Simulation summary

Compound & Space group & Functional & Energy offset between the first and second valence bands [eV] \\
\hline
Sr2VN3 & Cmce & r²SCAN & 0.00 \\
Rb2 Sn1 Te5 & I4/mcm, No. 140 & r2SCAN+rVV10 & 0.04 \\
Ag2 B1 In1 S4 & I$\bar{4}$, No. 82 & r²SCAN & 0.76 \\
sodium peroxide & P$\bar{6}$2m, No. 189 & r²SCAN & 0.00 \\
Ac3 Bi1 Rb4 S8 & R$\bar{3}$m, No. 166 & r2SCAN+rVV10 & 0.14 \\
Cu1 La1 S3 Sr1 & Cmcm, No. 63 & r²SCAN & 0.00 \\
hexagonal cesium cadmium chloride & - & r2SCAN+rVV10 & 0.00 \\
silver dimolybdate & C2/m, No. 12 & r²SCAN & 0.03 \\